formula, symmetry, method, result
Ti3Ni4Bi2Sb2, I-42m, DFT (r2SCAN), Ti RMS displacement per axis at 0 K 0.041 Å; Ni RMS displacement per axis at 0 K 0.040 Å; Bi RMS displacement per axis at 0 K 0.030 Å; Sb RMS displacement per axis at 0 K 0.033 Å
calcium niobium oxide (CaNb2O4), Pbcm, DFT (r2SCAN), Ca RMS displacement per axis at 0 K 0.046 Å; Nb RMS displacement per axis at 0 K 0.028 Å; O RMS displacement per axis at 0 K 0.050 Å
As3OSr3Ta, Pnma, r2SCAN+rVV10, Sr RMS displacement per axis at 0 K 0.044 Å; Ta RMS displacement per axis at 0 K 0.031 Å; As RMS displacement per axis at 0 K 0.044 Å; O RMS displacement per axis at 0 K 0.057 Å
MgMoO4 (magnesium molybdate), Cmcm, DFT (r2SCAN), Mg RMS displacement per axis at 0 K 0.052 Å; Mo RMS displacement per axis at 0 K 0.034 Å; O RMS displacement per axis at 0 K 0.059 Å
Ta2V3Si, P63/mmc, DFT (r2SCAN), Ta RMS displacement per axis at 0 K 0.029 Å; V RMS displacement per axis at 0 K 0.040 Å; Si RMS displacement per axis at 0 K 0.048 Å
ordered WTe1.5Se0.5, Pm, r2SCAN+rVV10, W RMS displacement per axis at 0 K 0.029 Å; Te RMS displacement per axis at 0 K 0.035 Å; Se RMS displacement per axis at 0 K 0.038 Å
Mg2Rh3O8, C2/m, DFT (r2SCAN), Mg RMS displacement per axis at 0 K 0.052 Å; Rh RMS displacement per axis at 0 K 0.031 Å; O RMS displacement per axis at 0 K 0.054 Å
calcium titanium nitride (CaTiN2), Pmmn, DFT (r2SCAN), Ca RMS displacement per axis at 0 K 0.051 Å; Ti RMS displacement per axis at 0 K 0.036 Å; N RMS displacement per axis at 0 K 0.059 Å
AsCaMgPSr, Cmc21, r2SCAN+rVV10, Sr RMS displacement per axis at 0 K 0.046 Å; Ca RMS displacement per axis at 0 K 0.051 Å; Mg RMS displacement per axis at 0 K 0.057 Å; As RMS displacement per axis at 0 K 0.044 Å; P RMS displacement per axis at 0 K 0.052 Å
Fe2MnSi, Fm-3m, DFT (r2SCAN), Fe RMS displacement per axis at 0 K 0.037 Å; Mn RMS displacement per axis at 0 K 0.036 Å; Si RMS displacement per axis at 0 K 0.045 Å
CH4N3Rb (rubidium guanidinate), Pnma, r2SCAN+rVV10, Rb RMS displacement per axis at 0 K 0.054 Å; C RMS displacement per axis at 0 K 0.060 Å; N RMS displacement per axis at 0 K 0.075 Å; H RMS displacement per axis at 0 K 0.134 Å
D024 TiPt3, P63/mmc, DFT (r2SCAN), Ti RMS displacement per axis at 0 K 0.043 Å; Pt RMS displacement per axis at 0 K 0.029 Å
lithium niobium oxide (Li2NbO3), C2/m, DFT (r2SCAN), Li RMS displacement per axis at 0 K 0.095 Å; Nb RMS displacement per axis at 0 K 0.032 Å; O RMS displacement per axis at 0 K 0.055 Å
AsLa3O3, C2/m, DFT (r2SCAN), La RMS displacement per axis at 0 K 0.035 Å; As RMS displacement per axis at 0 K 0.046 Å; O RMS displacement per axis at 0 K 0.061 Å
scheelite SrWO4, I41/a, DFT (r2SCAN), Sr RMS displacement per axis at 0 K 0.040 Å; W RMS displacement per axis at 0 K 0.031 Å; O RMS displacement per axis at 0 K 0.061 Å
cesium manganese fluoride (Cs2MnF5), P4/mmm, r2SCAN+U, Cs RMS displacement per axis at 0 K 0.050 Å; Mn RMS displacement per axis at 0 K 0.044 Å; F RMS displacement per axis at 0 K 0.071 Å
ordered Sr0.5Ca0.5O, P4/mmm, DFT (r2SCAN), Sr RMS displacement per axis at 0 K 0.037 Å; Ca RMS displacement per axis at 0 K 0.049 Å; O RMS displacement per axis at 0 K 0.063 Å
alpha-La2O9W2, -, DFT (r2SCAN), La RMS displacement per axis at 0 K 0.035 Å; W RMS displacement per axis at 0 K 0.028 Å; O RMS displacement per axis at 0 K 0.059 Å
terbium tin sulfide (Tb2SnS5), Pbam, DFT (r2SCAN), Tb RMS displacement per axis at 0 K 0.035 Å; Sn RMS displacement per axis at 0 K 0.036 Å; S RMS displacement per axis at 0 K 0.050 Å
B2CaO8Si2, P-1, DFT (r2SCAN), Ca RMS displacement per axis at 0 K 0.053 Å; Si RMS displacement per axis at 0 K 0.040 Å; B RMS displacement per axis at 0 K 0.050 Å; O RMS displacement per axis at 0 K 0.048 Å
MAX-phase CGaV2, -, DFT (r2SCAN), V RMS displacement per axis at 0 K 0.036 Å; Ga RMS displacement per axis at 0 K 0.041 Å; C RMS displacement per axis at 0 K 0.049 Å
FO3SeY, P21/c, DFT (r2SCAN), Y RMS displacement per axis at 0 K 0.036 Å; Se RMS displacement per axis at 0 K 0.037 Å; O RMS displacement per axis at 0 K 0.061 Å; F RMS displacement per axis at 0 K 0.063 Å
Hf2ZrN, Cmmm, DFT (r2SCAN), Hf RMS displacement per axis at 0 K 0.028 Å; Zr RMS displacement per axis at 0 K 0.036 Å; N RMS displacement per axis at 0 K 0.052 Å
MnIn2SnO6, R3, r2SCAN+U, Mn RMS displacement per axis at 0 K 0.043 Å; In RMS displacement per axis at 0 K 0.033 Å; Sn RMS displacement per axis at 0 K 0.030 Å; O RMS displacement per axis at 0 K 0.054 Å